Simulation summary

Q: What does DFT-r2SCAN give for the (10-1) surface of Fe5O7 in C2/m (ending in half a plane of FeO over FeO and O)?
A: The average surface energy is 1.40 J/m² and the mean surface stress (fxx + fyy)/2 (tension positive) is -1.7 N/m.

Q: What does r2SCANh give for AgPO3 in R-3, #148?
A: The calculated band-gap energy is 2.51 eV.